Calculated properties

| Compound | Symmetry | Functional | Remark | Direct absorption onset at α = 1 μm⁻¹ [eV] | Theoretical blueshift of the absorption onset from the bandgap [eV] | Direct absorption onset at α = 10 μm⁻¹ [eV] | α at 589 nm (direct transitions only) [per μm] | Ideal PCE at 0.5 μm absorber thickness (direct transitions only) [%] |
|---|---|---|---|---|---|---|---|---|
| NaAgPbBr4 | Imma | r2SCAN shifted to the HSE06 gap + SOC | - | 3.39 | 0.16 | 3.57 | 0.00 | 1.6 |
| manganese(IV) sulfate | C2/m, monoclinic | r2SCAN+U+rVV10 shifted to the HSE06 gap | - | 3.18 | 0.07 | 3.18 | 0.00 | 2.8 |
| C₁₂H₁₁CuIN₃O | P-1, triclinic | r2SCAN+rVV10 shifted to the HSE06 gap | - | 2.87 | 0.04 | 3.34 | 0.00 | 6.1 |
| barium sulfate | Pnma, orthorhombic | r2SCAN shifted to the HSE06 gap | - | 8.50 | 0.38 | 8.76 | 0.00 | 0.0 |
| C₂₆H₄₈Cl₂P₂Pd | P1, triclinic | r2SCAN+rVV10 shifted to the HSE06 gap | - | 4.52 | 0.13 | 4.53 | 0.00 | 0.0 |
| Ba3PaF10 | Cmcm | r2SCAN shifted to the HSE06 gap | - | 4.17 | 0.92 | 9.18 | 0.00 | 0.1 |
| Cs₃Sr₂PbBr₉ | P-3m1, trigonal | r2SCAN+rVV10 shifted to the HSE06 gap | - | 5.01 | 0.17 | 5.15 | 0.00 | 0.0 |
| C₁₇H₁₆O | P2₁, monoclinic | r2SCAN+rVV10 shifted to the HSE06 gap | - | 4.17 | 0.04 | 4.22 | 0.00 | 0.0 |
| copper(II) sulfate | C2/c, monoclinic | r2SCAN shifted to the HSE06 gap | - | 4.28 | 0.09 | 4.33 | 0.00 | 0.0 |
| C₁₀H₁₈N₈NiO₂ | P-1, triclinic | r2SCAN+rVV10 shifted to the HSE06 gap | - | 3.09 | 0.14 | 3.09 | 0.00 | 2.5 |
| Tl₂HoInI₆ | R3, rhombohedral | r2SCAN+rVV10 shifted to the HSE06 gap | 4f levels left out | 3.28 | 0.15 | 3.39 | 0.00 | 2.3 |
| Rb₃AgO₃ | P-1, triclinic | r2SCAN shifted to the HSE06 gap | - | 2.85 | 0.00 | 2.92 | 0.00 | 6.4 |